Simulation summary

crystal; space group; theory; result
Re3P4; C2/m; DFT (r2SCAN); "rms vibrational amplitude of rhenium along a single axis at T = 298 K 0.047 Å; rms vibrational amplitude of phosphorus along a single axis at T = 298 K 0.059 Å"
Sn2Ba3; #96; DFT (r2SCAN); "rms vibrational amplitude of barium along a single axis at T = 298 K 0.130 Å; rms vibrational amplitude of tin along a single axis at T = 298 K 0.116 Å"